First-principles data

crystal & symmetry & theory & result \\
\hline
FeKP$_2$S$_7$ & C2, no. 5 & r2SCAN & convex hull distance ΔE$_{hull}$ 0.0 meV per atom; atomization energy per atom 3.56 eV/atom; density 2.37 g/cc \\
AmO$_{12}$P$_4$Tl$_2$ & I$\bar{4}$, no. 82 & r2SCAN & convex hull distance ΔE$_{hull}$ 41 meV per atom; atomization energy per atom 5.14 eV/atom; density 5.43 g/cc; formation energy with SOC -2.261 eV/atom \\
CuGaO$_8$S$_2$ & C2/m, no. 12 & r2SCAN & convex hull distance ΔE$_{hull}$ 41 meV per atom; atomization energy per atom 4.35 eV/atom; density 3.57 g/cc \\
FHSr$_2$Te & I$\bar{4}$m2, no. 119 & r2SCAN & convex hull distance ΔE$_{hull}$ 14 meV per atom; atomization energy per atom 4.09 eV/atom; density 4.72 g/cc; formation energy with SOC -2.269 eV/atom \\
Rb$_2$Se$_2$TeTi & C2/m, no. 12 & r²SCAN+rVV10 & convex hull distance ΔE$_{hull}$ 45 meV per atom; atomization energy per atom 3.74 eV/atom; density 3.83 g/cc; formation energy with SOC -1.325 eV/atom \\
NiNb2O6 & P1 & r²SCAN+U & convex hull distance ΔE$_{hull}$ 62 meV per atom; density 5.53 g/cc \\
Br$_5$Cs$_4$Rb & I4/mmm, no. 139 & r²SCAN+rVV10 & convex hull distance ΔE$_{hull}$ 40 meV per atom; atomization energy per atom 3.14 eV/atom; density 3.68 g/cc \\
tribarium tungstate (Ba$_3$WO$_6$) & R$\bar{3}$, no. 148 & r2SCAN & convex hull distance ΔE$_{hull}$ 66 meV per atom; atomization energy per atom 5.99 eV/atom; density 6.22 g/cc; formation energy with SOC -2.868 eV/atom \\
Np$_2$Te$_6$Tl$_3$Y & C2/m, no. 12 & r²SCAN+rVV10 & convex hull distance ΔE$_{hull}$ 0.0 meV per atom; atomization energy per atom 4.11 eV/atom; density 7.63 g/cc \\
Ba3P3N7 & P2/c & r2SCAN & convex hull distance ΔE$_{hull}$ 0.0 meV per atom; atomization energy per atom 4.98 eV/atom; density 5.11 g/cc \\
C23H22O5 & P1 & r²SCAN+rVV10 & convex hull distance ΔE$_{hull}$ 186 meV per atom; atomization energy per atom 5.07 eV/atom; density 1.43 g/cc \\
K$_3$LiO$_4$Si & P2$_1$/c, no. 14 & r2SCAN & convex hull distance ΔE$_{hull}$ 0.0 meV per atom; atomization energy per atom 4.57 eV/atom; density 2.63 g/cc \\